{"compound": "Gd2S3-type scandium oxide (Sc2O3)", "method": "r2SCAN", "heat capacity at 50 K and constant volume [J/(mol K)]": 7.5, "heat capacity at 100 K and constant volume [J/(mol K)]": 30.5, "heat capacity at 200 K and constant volume [J/(mol K)]": 73.0, "heat capacity at 298 K and constant volume [J/(mol K)]": 95.0, "heat capacity at 600 K and constant volume [J/(mol K)]": 116.0, "heat capacity at 1000 K and constant volume [J/(mol K)]": 121.5, "measured": "Sc2O3 (Ia-3): heat capacity = 94.55 J/(mol K) (300 K)"}
{"compound": "Cs3B6H12S4Br", "space_group": "P63mc", "method": "r2SCAN", "heat capacity at 50 K and constant volume [J/(mol K)]": 120, "heat capacity at 100 K and constant volume [J/(mol K)]": 177, "heat capacity at 200 K and constant volume [J/(mol K)]": 260, "heat capacity at 298 K and constant volume [J/(mol K)]": 333, "heat capacity at 600 K and constant volume [J/(mol K)]": 468, "heat capacity at 1000 K and constant volume [J/(mol K)]": 549}